Calculated properties

orthorhombic CsNaY3(O2)F9 [Ama2], element: O | BSE on r²SCAN | E_CBM − E_peak for the first O K-edge XANES peak (BSE): 5.9 eV | linear dichroism in O K-edge XAS: 18.10 Mb